First-principles data

We ran r2SCAN+rVV10 on C14H14B2N2NiO8S4 (P-1) and found that its occupation n_2p per B atom is 1.3, its centre of gravity of the occupied B 2p states with respect to the top of the valence band is -6.31 eV, its occupation n_2p per C atom is 2.4, its centre of gravity of the occupied C 2p states with respect to the top of the valence band is -6.31 eV, its occupation n_2p per O atom is 4.7 and its centre of gravity of the occupied O 2p states with respect to the top of the valence band is -5.39 eV.